First-principles data

compound	space group	theory	result
K$_4$O$_5$Pu	No. 2	r2SCAN meta-GGA	hole effective density of states (Nv) at 300 K 9.5e+20 cm⁻³; VB1–VB2 splitting in the spin channel of the VBM 0.03 eV; energy distance to the opposite-spin VBM 1.18 eV
Yb2Co(SO4)2(TeO3)2	P-1	r2SCAN+U	hole effective density of states (Nv) at 300 K 3.9e+20 cm⁻³; VB1–VB2 splitting in the spin channel of the VBM 0.16 eV; energy distance to the opposite-spin VBM 0.10 eV
KLiMoCl6	Cc	r2SCAN+U+rVV10	hole effective density of states (Nv) at 300 K 2e+20 cm⁻³; VB1–VB2 splitting in the spin channel of the VBM 0.00 eV; energy distance to the opposite-spin VBM 0.72 eV
C$_{16}$H$_{20}$Gd$_2$O$_{20}$S$_2$	No. 2	r2SCAN+rVV10	hole effective density of states (Nv) at 300 K 3.4e+20 cm⁻³; VB1–VB2 splitting in the spin channel of the VBM 0.02 eV; energy distance to the opposite-spin VBM 0.01 eV
GdCrIrO6	P-31c	r2SCAN+U	hole effective density of states (Nv) at 300 K 1.3e+20 cm⁻³; VB1–VB2 splitting in the spin channel of the VBM 0.00 eV; energy distance to the opposite-spin VBM 0.32 eV
AcK$_2$S$_4$U	No. 10	r2SCAN+rVV10	hole effective density of states (Nv) at 300 K 1.5e+20 cm⁻³; VB1–VB2 splitting in the spin channel of the VBM 0.08 eV; energy distance to the opposite-spin VBM 2.75 eV
C$_9$H$_{14}$GdN$_3$O$_{10}$	No. 2	r2SCAN+rVV10	hole effective density of states (Nv) at 300 K 7.2e+20 cm⁻³; VB1–VB2 splitting in the spin channel of the VBM 0.00 eV; energy distance to the opposite-spin VBM 0.02 eV
BaO$_{16}$V$_8$	No. 2	r2SCAN+U	hole effective density of states (Nv) at 300 K 1.8e+20 cm⁻³; VB1–VB2 splitting in the spin channel of the VBM 0.02 eV; energy distance to the opposite-spin VBM 2.16 eV
Mn$_2$Na$_{14}$O$_9$	No. 147	r2SCAN+U	hole effective density of states (Nv) at 300 K 2.5e+21 cm⁻³; VB1–VB2 splitting in the spin channel of the VBM 0.00 eV; energy distance to the opposite-spin VBM 1.21 eV
F$_9$MoSn$_3$	No. 9	r2SCAN+U	hole effective density of states (Nv) at 300 K 4.5e+20 cm⁻³; VB1–VB2 splitting in the spin channel of the VBM 0.00 eV; energy distance to the opposite-spin VBM 0.62 eV
Cl$_8$IPa$_2$	No. 12	r2SCAN+rVV10	hole effective density of states (Nv) at 300 K 8.9e+20 cm⁻³; VB1–VB2 splitting in the spin channel of the VBM 2.06 eV; energy distance to the opposite-spin VBM 2.09 eV
Cl$_6$InTlU	No. 163	r2SCAN+U	hole effective density of states (Nv) at 300 K 2.3e+19 cm⁻³; VB1–VB2 splitting in the spin channel of the VBM 0.00 eV; energy distance to the opposite-spin VBM 0.52 eV
Cs2TlRuCl6	Fm-3m	r2SCAN+rVV10	hole effective density of states (Nv) at 300 K 3.1e+20 cm⁻³; VB1–VB2 splitting in the spin channel of the VBM 0.02 eV; energy distance to the opposite-spin VBM 0.37 eV
Ca$_2$K$_3$NpO$_6$	No. 12	r2SCAN meta-GGA	hole effective density of states (Nv) at 300 K 1e+21 cm⁻³; VB1–VB2 splitting in the spin channel of the VBM 0.49 eV; energy distance to the opposite-spin VBM 2.13 eV
N$_2$PuSr	No. 194	r2SCAN meta-GGA	hole effective density of states (Nv) at 300 K 6.8e+19 cm⁻³; VB1–VB2 splitting in the spin channel of the VBM 0.26 eV; energy distance to the opposite-spin VBM 1.03 eV
Ca$_2$F$_8$NaV	No. 65	r2SCAN+U	hole effective density of states (Nv) at 300 K 1.6e+21 cm⁻³; VB1–VB2 splitting in the spin channel of the VBM 0.00 eV